{"compound": "RbKGaF5", "space_group": "Pmmm, No. 47", "method": "PET-MAD-S 1.6 (machine-learned potential)", "volume of the conventional unit cell (8 atoms) [Å³]": 141.9}
{"compound": "CrIrTe", "space_group": "Cmcm, No. 63", "method": "HSE06+D3(BJ)", "volume of the unit cell [Å³]": 220.3, "number of atoms in the cell": 12}
{"compound": "MgRh4Al3", "space_group": "Cmmm, No. 65", "method": "r²SCAN", "volume of the conventional unit cell [Å³]": 215.6, "number of formula units Z": 2}
{"compound": "GaAl3AsBi3", "space_group": "P3m1, No. 156", "method": "HISS+SOC", "cell volume [Å³]": 233.7, "number of atoms in the cell": 8}
{"compound": "CaVO2", "space_group": "R-3m", "method": "r2SCAN+U", "unit-cell volume (hexagonal axes) [Å³]": 139.3, "number of formula units Z": 3, "volume per atom [Å³]": 11.61}
{"compound": "Sc4Mo2Al3C3", "space_group": "C2/c", "method": "r²SCAN", "unit cell volume (48 atoms) [Å³]": 745.0, "volume per atom [Å³]": 15.52}
{"compound": "ytterbium chromite orthochromite", "method": "r²SCAN", "unit cell volume (20 atoms) [Å³]": 212.8, "volume per atom [Å³]": 10.64}
{"compound": "Au4PbSnP4", "space_group": "Amm2", "method": "GGA-PBE", "unit cell volume [Å³]": 430.4, "number of atoms in the cell": 20}
{"compound": "SrCd2Sb2", "space_group": "P-3m1, No. 164", "method": "HSE", "cell volume V (5 atoms) [Å³]": 154.0, "volume per atom [Å³]": 30.80}
{"compound": "Ti2Bi", "space_group": "I4/mmm, No. 139", "method": "r²SCAN", "unit cell volume (Z = 4) [Å³]": 258.6}
{"compound": "Ba2CdZnO2S2", "space_group": "P3m1, No. 156", "method": "GGA-PBEsol", "unit cell volume [Å³]": 175.9, "number of atoms in the cell": 8}
{"compound": "TaMo7", "space_group": "C2/m", "method": "MACE-MPA-0 (machine-learned potential)", "cell volume [Å³]": 256.0, "number of atoms in the cell": 16}